Within HSE, BaIn2Te4 [I422] is found to have an electronic permittivity of 7.45, a refractive index of 2.73, a birefringence of 0.433, a reflectance below the gap of 0.215 and an electronic polarisability of 42.6 Å³ per formula unit. Within r²SCAN, a hydrogen–hydrogen defect pair (H_i–H_i) in h-boron nitride [P63/mmc] (remark: H_i–H_i(+2) is lower with its parts further apart) is found to have a transition level above valence band (+2/0) of 0.45 eV. Within r2SCAN+rVV10, C14H12N2O2 [Pc] is found to have a mean Bader basin volume (C) of 9.5 Å³, a mean Bader basin volume (H) of 6.1 Å³, a mean Bader basin volume (O) of 18.0 Å³ and a mean Bader basin volume (N) of 15.2 Å³. Within r²SCAN, RhSbS [Pca21] is found to have a distance to the next valence band of 0.00 eV. Y5Au2Sb [I4/mcm] was studied in r²SCAN, where its electrons per atom (filled shells, Sb 5p) equals 3.9 and its band centre from the Fermi level (filled shells, Sb 5p) equals -3.02 eV. Within r²SCAN, Ga substituting for Ge at the Al(001)/Ge(001) interface (1.55×10¹⁴/cm²) (remark: an idealized interface; this method failed its lab check) is found to have an electron barrier of 0.25 eV and a hole barrier of 0.10 eV. Sc-site Eu in ordered Sc0.125Ga0.875N [Cm, No. 8] (growth conditions giving the lowest defect formation energy) was studied in r2SCAN with HSE06 band edges, where its formation energy with Fermi level at valence band top (charge -1) equals 4.12 eV. Within r2SCAN+rVV10, cesium uranyl chloride [C2/m] is found to have a highest phonon frequency of 938 cm-1, a highest longitudinal phonon frequency at gamma of 938 cm-1, a mean phonon frequency of 183 cm-1, a Debye temperature of the mean phonon frequency of 350 K, a widest phonon gap of 532 cm-1 and a zero point energy of 34.0 meV/atom. Within r²SCAN, LiAgGa2S4 [I-42m] ((001) biaxial strain, ε_∥ = +2.4%, ε_⊥ = 0) is found to have a lowest optical phonon at the zone centre (negative if imaginary) of 59.97 cm⁻¹. Within r2SCAN+rVV10, Cs4BrCl3 [Cmmm] is found to have an energy above hull of 43 meV/atom, a cohesive energy of 3.29 eV/atom and a density of 3.48 g/cm³. Within r2SCAN with HSE06 band edges, rubidium-site barium (Ba_Rb) in ABW-type RbAlSiO4 (growth conditions most conducive to defect formation) (remark: further charges may be stable) is found to have a formation energy with Fermi level at valence band top (charge +1) of -4.14 eV. SrCaSbF2 [I4mm] was studied in r²SCAN, where its formation energy equals -3.0 eV/atom. Sr2Ru3O10 [P-1] was studied in r²SCAN, where its bulk modulus equals 76 GPa. Within r2SCAN+U+rVV10, CeMnI6 [P-31m] is found to have a nearest neighbours (Mn–I) of 2.92 Å and a nearest neighbours (Ce–I) of 3.02 Å. MnBC5O5Cl2 [Fdd2] was studied in r2SCAN+U+rVV10 shifted to the HSE06 gap, where its onset of direct absorption at 1 per μm equals 5.03 eV, its calculated onset above band gap equals 0.06 eV, its onset of direct absorption at 10 per μm equals 5.11 eV, its direct absorption at 589 nm equals 0.00 per μm and its efficiency of an ideal solar cell 0.5 μm thick by direct absorption equals 0.0 %. Within r2SCAN+rVV10, LaAgSe2 [P-421m] is found to have a lattice thermal conductivity along a at 300 K by the Boltzmann equation in r2SCAN of 0.94 W/(m K), a lattice thermal conductivity along b at 300 K by the Boltzmann equation in r2SCAN of 0.94 W/(m K), a lattice thermal conductivity along c at 300 K by the Boltzmann equation in r2SCAN of 1.00 W/(m K), a free path beyond which half of the heat is carried at 300 K by the Boltzmann equation in r2SCAN of 9.6 nm, a mean lattice thermal conductivity with one isotope of each element at 300 K by the Boltzmann equation in r2SCAN of 0.97 W/(m K) and a share of the heat-carrying phonons' scattering that is by four-phonon collisions at 300 K by the Boltzmann equation in r2SCAN of 19.7 %.